{"compound": "AlGa₂NAs₂", "space_group": "No. 44", "system": "+0.75% [100] uniaxial strain", "method": "DFT (r2SCAN)", "elastic strain energy [meV per atom]": 0.529, "uniaxial normal stress (compression negative) [GPa]": 1.259}
{"compound": "Mo15Sn2Se19", "space_group": "R-3c", "system": "-2% biaxial strain in the (0001) plane", "method": "GFN1-xTB (tight binding)", "elastic strain energy [meV per atom]": 4.004, "mean in-plane stress σ_∥ (positive = tensile) [GPa]": -1.494}
{"compound": "wurtzite cadmium telluride", "system": "+0.75% (112̄0) biaxial strain", "method": "DFT (r2SCAN)", "elastic strain energy [meV per atom]": 0.581, "mean in-plane stress σ_∥ (positive = tensile) [GPa]": 0.466}
{"compound": "Ta₅Ag₃", "space_group": "No. 12", "system": "-0.8% (010) biaxial strain", "method": "EAM (force field)", "elastic strain energy [meV per atom]": 1.760, "mean in-plane stress σ_∥ (positive = tensile) [GPa]": -1.956}
{"compound": "Ti₂V₂C₃", "space_group": "No. 160", "system": "ε_biax = +2% in the (0001) plane, all other strains zero", "method": "PET-OMat-S (machine-learned potential)", "elastic strain energy [meV per atom]": 13.28, "mean in-plane stress σ_∥ (positive = tensile) [GPa]": 9.512}
{"compound": "Al₂NP", "space_group": "No. 160", "system": "ε_biax = -4.5% in the (0001) plane, all other strains zero", "method": "DFT (LDA)", "elastic strain energy [meV per atom]": 49.54, "mean in-plane stress σ_∥ (positive = tensile) [GPa]": -12.60}
{"compound": "TiPt₄Al", "space_group": "No. 65", "system": "+3% (001) biaxial strain", "method": "EAM (force field)", "remark": "doubtful: it relaxed to a cell whose proportions differ from the given one's by over 8%", "elastic strain energy [meV per atom]": 10.98, "mean in-plane stress σ_∥ (positive = tensile) [GPa]": 3.322}
{"compound": "KNaBa2Br6", "space_group": "R3", "system": "+0.75% biaxial strain in the (0001) plane", "method": "optPBE-vdW", "elastic strain energy [meV per atom]": 0.268, "mean in-plane stress σ_∥ (positive = tensile) [GPa]": 0.151}
{"compound": "Zn₂CdHgS₃Se", "space_group": "No. 38", "system": "+2.25% (100) biaxial strain", "method": "r²SCAN-L", "elastic strain energy [meV per atom]": 7.399, "mean in-plane stress σ_∥ (positive = tensile) [GPa]": 2.294}
{"compound": "ordered Cd₀.₇₅Zn₀.₂₅O", "space_group": "No. 215", "system": "-1% (110) biaxial strain", "method": "DFT (PBEsol)", "elastic strain energy [meV per atom]": 1.111, "mean in-plane stress σ_∥ (positive = tensile) [GPa]": -1.185}
{"compound": "Pt2P3N", "space_group": "P21", "system": "-3% uniaxial strain along [010]", "method": "DFT (PBEsol)", "elastic strain energy [meV per atom]": 15.08, "uniaxial normal stress (compression negative) [GPa]": -11.82}
{"compound": "Ba2LaNbO6", "space_group": "I4/m", "system": "-1.6% uniaxial strain along [100]", "method": "DFT (r2SCAN)", "elastic strain energy [meV per atom]": 1.672, "uniaxial normal stress (compression negative) [GPa]": -2.078}
{"compound": "TiPtS₂Se₂", "space_group": "No. 164", "system": "-2.25% (112̄0) biaxial strain", "method": "r²SCAN+rVV10", "elastic strain energy [meV per atom]": 6.197, "mean in-plane stress σ_∥ (positive = tensile) [GPa]": -2.184}
{"compound": "Cd2Zn4STe2Se3", "space_group": "Cm", "system": "-3% biaxial strain in the (001) plane", "method": "hybrid DFT (HSE06)", "remark": "doubtful: two programs disagree under PBEsol", "elastic strain energy [meV per atom]": 17.26}
{"compound": "InAl₄N₂P₃", "space_group": "No. 160", "system": "-1% (0001) biaxial strain", "method": "DFT (PBEsol)", "elastic strain energy [meV per atom]": 2.281, "mean in-plane stress σ_∥ (positive = tensile) [GPa]": -2.079}
{"compound": "magnesium indium sulfide", "space_group": "No. 186", "system": "+1% strain along [11̄00], no Poisson relaxation", "method": "r²SCAN+D3(BJ)", "elastic strain energy [meV per atom]": 0.640, "uniaxial normal stress (compression negative) [GPa]": 0.948}